Computed values

Crystal  Space group  Theory  Result
BiPtS₃  P1̄  r2SCAN+rVV10  formation enthalpy -0.37 eV/atom
Ni₆ZnSn  P6̄m2  DFT (r2SCAN)  smallest nickel–nickel separation d_min 2.44 Å; Ni–Zn nearest-neighbor distance 2.55 Å; Ni–Sn nearest-neighbor distance 2.58 Å